formula & symmetry & system & functional & remark & result \\
\hline
CrB-type CaSi & Cmcm & (010) surface, ending in Ca over Si & DFT (r2SCAN) & - & E_vac − EF 1.90 eV \\
monoclinic Cs3GaSe3 & No. 14 & - & r2SCAN+rVV10 & - & average QTAIM charge of Cs 0.78 e; average QTAIM charge of Ga 1.04 e; average QTAIM charge of Se -1.12 e \\
tetragonal AgAl3As2Se2 & No. 115 & - & DFT (r2SCAN) & - & highest polar longitudinal optical phonon frequency 405 cm^-1 \\
monoclinic BaSrMgSi2O7 & No. 4 & K on the Ba site & r2SCAN with HSE06 band edges & further charges may be stable & (0/-1) acceptor level above the valence band 1.59 eV; (0/-1) acceptor level below the conduction band 4.71 eV \\
cubic BaAgSi & No. 198 & - & DFT (r2SCAN) & - & real relative permittivity (n² − k²) at 633 nm 10; imaginary part of the dielectric constant at a wavelength of 633 nm 15 \\
Ba4ZrOs3O12 & R-3m & - & r2SCAN shifted to the HSE06 gap & - & ordinary refractive index at 589 nm 1.89; refractive index nc at 589 nm 2.15 \\
cubic Ca3Ag8 & No. 229 & - & DFT (r2SCAN) & In frozen waves, with the same functional and other k-points, the mode nearest to the one at 6 cm⁻¹ lies at 20, so that frequency is doubtful & wavenumber shift per unit pressure of the highest-lying mode 5.7 cm-1/GPa; Grüneisen constant of the highest-frequency vibration 1.78; smallest Gruneisen parameter of phonon modes at 50 cm-1 and above 0.9; bulk modulus B 56 GPa \\
tetragonal Rh9IrZn2 & No. 123 & - & DFT (r2SCAN) & - & lightness in the CIE L*a*b* color space 90; CIE a* 1; CIE b* 4; C* 4 \\
Cs3Dy2US6 & C2/m & - & r2SCAN+rVV10 & - & total mag. moment w/o 4f contribution 3 μB per formula unit; μ₀M (excl. 4f moments) 0.10 T; degree of spin polarisation at the Fermi energy in per cent (4f moments omitted) 87 \\
rhombohedral Zr2Rh3In2 & No. 166 & - & DFT (r2SCAN) & - & absolute value of the nuclear quadrupole coupling constant of indium 173 MHz; highest pure quadrupole resonance frequency of indium 28.9 MHz \\
orthorhombic Sn4O5F6 & No. 65 & - & hybrid DFT (HSE06) & - & enthalpy of formation -1.94 eV atom⁻¹ \\
monoclinic VWO5 & No. 15 & - & DFT (r2SCAN) & - & theoretical density 5.252 g/cm³; mean nearest-neighbour distance 1.779 Å; lattice constant a 7.668 Å; cell parameter along the b axis 7.921 Å; c 7.430 Å; cell angle beta (conventional cell) 118.1 degrees \\
monoclinic Cu5Zn & No. 12 & - & DFT (r2SCAN) & - & unscreened Drude plasma frequency ħω_p 9.03 eV; lowest unscreened intraband plasma energy over electric-field directions 8.75 eV; −Re(ε)/Im(ε) at a wavelength of 633 nm 3.5; percentage of solar radiation absorbed by an opaque slab 16 %; T_lum (film thickness 10 nm) 47 %; mean ε2 over 800–2500 nm (interband only, no Drude term) 4.1 \\
triclinic Sn4O(PO4)2 & No. 2 & - & DFT (r2SCAN) & - & number of electrons in occupied 2p states per O atom 5.0; centre of gravity of the occupied O 2p states with respect to the top of the valence band -3.97 eV \\
2H-AgGaO2 & - & - & DFT (r2SCAN) & - & energy separation between the two highest valence bands 0.00 eV \\
tetragonal Cu2MgTiS4 & No. 121 & Nb on the Ti site & r2SCAN with HSE06 band edges & further charges may be stable & zero-phonon energy for hole capture at a centre of charge 0 1.42 eV; dFC (hole capture, initial charge state 0) 0.19 eV; average vibrational quantum for hole capture by a center of charge 0 44 meV; S (Huang–Rhys, lower bound) for h⁺ capture at q = 0 4.4; ΔEb (classical, nonradiative hole capture, q = 0) 1.95 eV; free-to-bound emission peak (radiative hole capture, initial q = 0) 1.23 eV \\
orthorhombic CuAgSn8 & No. 21 & - & vdW-DF-cx & - & electronic density of states near the Fermi level (within about 0.2 eV) 0.472 states/eV per atom \\
monoclinic Na2SnH2F8 & No. 12 & 119Sn Mössbauer spectrum & DFT (r2SCAN) & - & δIS (Sn, rel. to CaSnO3 or SnO2) -0.28 mm/s; quadrupole splitting (QS) at the Sn site -0.58 mm/s; Vzz at the Sn nucleus 7.02 ×10²¹ V/m²; asymmetry parameter η of the Sn EFG tensor 0.09 \\
ZrTiGeSi3 & C2 & - & hybrid DFT (HSE06) & - & mean atomic volume 15.6 Å³/atom \\
tetragonal AgBiW2O8 & No. 82 & at 300 K & DFT (r2SCAN) & - & κL ∥ a (within one 100 nm grain) 1.1 W/(m K); intragrain lattice thermal conductivity along b for a grain size of 100 nm 1.1 W/(m K); c-axis lattice thermal conductivity of a single 100 nm grain 0.98 W/(m K) \\
hexagonal Sc3RuRh2Ga3 & No. 189 & - & DFT (r2SCAN) & metallic, and in good metals electrons carry most of the heat & electronic thermal conductivity LσT at 300 K (Wiedemann–Franz) 11 W/(m K); B/G ratio 4.06; longitudinal wave speed cL 4.86 km/s; transverse elastic wave velocity vt 2.09 km/s; mean acoustic wave velocity 2.36 km/s; Debye temperature 276 K; minimum lattice thermal conductivity 0.78 W/(m K) \\
orthorhombic LaPtAl3 & No. 62 & - & DFT (r2SCAN) & - & interband ε2 at 3 eV 13; interband ε2 at 5 eV 9.4 \\
orthorhombic RbAlVF6 & No. 74 & - & hybrid DFT (HSE06) & - & calculated smallest direct gap 3.55 eV \\
C2H8Co2O8P2 & P21/c & - & r2SCAN+rVV10 & - & calculated energy gap 1.71 eV \\
Sr2TaN3 & C2/c & at 300 K & DFT (r2SCAN) & - & phonon thermal conductivity (κph) 2.2 W/(m K); κ_lat without phonon-isotope scattering 2.2 W/(m K); lattice thermal conductivity including grain-boundary scattering (100 nm grains) 1.8 W/(m K); phonon thermal diffusivity Dph 1.2 mm²/s; heat capacity at constant volume (Cv) 1.90 MJ/(m³ K); heat-capacity-weighted phonon–phonon linewidth in per cent of frequency 2.7 \\
orthorhombic NiIr5 & No. 38 & - & DFT (r2SCAN) & metallic, and in good metals electrons carry most of the heat & B/G ratio 2.50; longitudinal wave speed cL 5.06 km/s; transverse elastic wave velocity vt 2.58 km/s; mean acoustic wave velocity 2.90 km/s; Debye temperature 360 K; minimum lattice thermal conductivity 0.99 W/(m K) \\
cubic NaAu3HfTe4 & No. 215 & - & DFT (PBEsol) & - & mean atomic volume 30.1 Å³/atom \\
CuHg2BS4 & I-4 & electrons & HSE06+SOC & - & Seebeck coefficient at 300 K and a carrier concentration of 1e+18 cm⁻³ -271 μV/K; Seebeck coefficient at 300 K and a carrier concentration of 1e+19 cm⁻³ -108 μV/K; Seebeck coefficient at 300 K and a carrier concentration of 1e+20 cm⁻³ -32 μV/K \\
tetragonal CaAl & No. 139 & - & DFT (r2SCAN) & - & average QTAIM charge of Ca 1.27 e; average QTAIM charge of Al -1.27 e \\
monoclinic KBiSnS3 & No. 11 & - & r2SCAN+rVV10 & - & average QTAIM charge of K 0.82 e; average QTAIM charge of Bi 1.35 e; average QTAIM charge of Sn 0.97 e; average QTAIM charge of S -1.05 e \\
tetragonal Mn3Al6C2 & No. 139 & - & DFT (r2SCAN) & the magnetic order is undecided & magnetization M 0.00 μ_B/atom \\
orthorhombic Mg3PdPt2 & No. 65 & - & DFT (r2SCAN) & - & N(EF) 0.20 per eV per atom \\